First-principles data

According to ab initio molecular dynamics (r2SCAN, at a learned potential's melting point), rock-salt ZrN in Fm-3m (temperature: melting, phases: both) (remark: with its light atoms made heavier) has a mean diffusion coefficient of the melt's atoms at the calculated melting point, by ab initio dynamics of 8.8 10⁻⁵ cm²/s.